Calculations on IrMgCa [P-62m] with r2SCAN yield a volume of the unit cell of 185.3 Å³ and a number of formula units Z of 3.
Calculations on chromium aluminum carbide [R-3m] with PBEsol yield a conventional cell volume (hexagonal axes, Z = 3) of 131.7 Å³.
Calculations on LaMgGeF [P4/nmm] with r2SCAN yield a unit cell volume (8 atoms) of 160.9 Å³.
Calculations on CuC$_2$N$_8$·H$_2$O [C2/c] with r2SCAN yield a unit cell volume (Z = 4) of 581.3 Å³ and a volume per atom of 10.38 Å³.
With PBE, we obtain for zinc-blende cadmium sulfide [F-43m] a volume of the conventional unit cell of 207.0 Å³ and a number of atoms in the cell of 8.
With PBEsol, we obtain for ordered Mg$_{0.25}$Zn$_{0.75}$O [Cm] a conventional cell volume of 189.1 Å³ and a number of atoms in the cell of 16.
With GFN1-xTB (tight binding), we obtain for ZrNb2ReS8 [P3m1] (remark: doubtful: it relaxed to a cell whose proportions differ from the given one's by over 8%) a conventional cell volume (12 atoms) of 215.7 Å³.
Calculations on Al$_2$AgCuO$_4$ [P2/m] with r2SCAN yield a unit-cell volume (8 atoms) of 83.59 Å³.
With r2SCAN+rVV10, we obtain for Li$_2$Rb$_2$GeS$_4$ [C2/c] a volume of the unit cell (36 atoms) of 884.2 Å³ and a volume per atom of 24.56 Å³.
Calculations on NbZr$_4$C$_4$ [I4/m] with r2SCAN yield a volume of the unit cell of 253.9 Å³ and a number of formula units Z of 2.
Calculations on mercury sulfide [Pmmn] with PET-OMat-S (machine-learned potential) yield a unit cell volume (Z = 6) of 356.9 Å³.
Calculations on InCdSbS [R3m] with r2SCAN yield a volume of the conventional unit cell (hexagonal axes, Z = 3) of 365.9 Å³ and a volume per atom of 30.49 Å³.
Calculations on GaB$_5$N$_5$As [P1] with PBE+D3(BJ) (remark: doubtful: it relaxed to a cell whose proportions differ from the given one's by over 8%) yield a unit cell volume (Z = 1) of 147.2 Å³.
Calculations on ZrTa2C [Cmmm] with LDA yield a cell volume V (Z = 2) of 124.9 Å³.
Calculations on SbB$_7$N$_8$ [Pmm2] with LDA yield a volume of the unit cell of 155.6 Å³ and a number of formula units Z of 1.
Calculations on cadmium metaarsenate [P-31m] with r2SCAN yield a unit cell volume (9 atoms) of 100.2 Å³.